We ran r²SCAN on tetragonal AlCr2Mn [P4mm] and found that its electrons per atom (filled shells, Cr 3d) is 5.1, its band centre from the Fermi level (filled shells, Cr 3d) is -2.68 eV, its electrons per atom (filled shells, Mn 3d) is 5.7, its band centre from the Fermi level (filled shells, Mn 3d) is -3.15 eV, its electrons per atom (filled shells, Al 3p) is 2.5 and its band centre from the Fermi level (filled shells, Al 3p) is -3.82 eV. We ran r²SCAN on hexagonal PTi2 [P-62m] and found that its electrons per atom (filled shells, Ti 3d) is 3.1, its band centre from the Fermi level (filled shells, Ti 3d) is -2.14 eV, its electrons per atom (filled shells, P 3p) is 3.9 and its band centre from the Fermi level (filled shells, P 3p) is -4.69 eV.